First-principles data

| compound | space group | functional | result |
|---|---|---|---|
| Bi2Mo3O12 | P21/c | r²SCAN+rVV10 | unit cell volume (Z = 4) 935.7 Å³ |
| Au$_{3}$Pd$_{2}$Mg$_{4}$ | C2/m | r2SCAN meta-GGA | unit cell volume 299.3 Å³; number of atoms in the cell 18 |
| PtK$_{2}$S$_{2}$ | Cmc2$_{1}$ | GGA-PBEsol | unit cell volume (20 atoms) 486.7 Å³ |
| GaSe | P-6m2 | vdW-DF-cx | unit cell volume 195.7 Å³; number of formula units Z 4 |
| NiAs-type PdSb | - | r²SCAN+rVV10 | unit cell volume 81.40 Å³; number of atoms in the cell 4 |
| Tl$_{2}$SeCl$_{6}$ | Fm-3m | r²SCAN+rVV10 | unit cell volume (36 atoms) 935.3 Å³ |
| SnZrPb$_{2}$O$_{6}$ | P4mm | BLYP | unit cell volume (10 atoms) 153.9 Å³ |
| Sn3N4 | P31c | GGA-PBE | unit cell volume 487.4 Å³; number of atoms in the cell 28 |
| Ga$_{2}$CuTi | C2/m | SOGGA11 | unit cell volume (8 atoms) 123.1 Å³; volume per atom 15.38 Å³ |
| AmAgRb$_{2}$Br$_{6}$ | C2/m | r²SCAN+rVV10 | unit cell volume (Z = 2) 684.2 Å³; volume per atom 34.21 Å³ |
| Fe$_{4}$Si$_{3}$Ge$_{3}$ | C222 | CHGNet 0.3.0+D3(BJ) (machine-learned potential) | unit cell volume 501.2 Å³; number of atoms in the cell 40; volume per atom 12.53 Å³ |
| GeSi$_{5}$C$_{2}$ | Pmm2 | AM05 | unit cell volume 118.1 Å³; number of formula units Z 1; volume per atom 14.77 Å³ |
| B4C | Cm | revPBE+D3 | unit cell volume (Z = 6) 212.7 Å³; volume per atom 7.090 Å³ |
| BiCaBO$_{4}$ | C2/m | GGA-PBEsol | unit cell volume (Z = 4) 366.6 Å³; volume per atom 13.09 Å³ |
| Bi$_{2}$Sn$_{6}$AuNi | P2 | PET-OMat-S (machine-learned potential) | unit cell volume (10 atoms) 260.3 Å³ |
| GdKGe$_{2}$O$_{6}$ | C2/c | r2SCAN meta-GGA | unit cell volume 588.4 Å³; number of atoms in the cell 40 |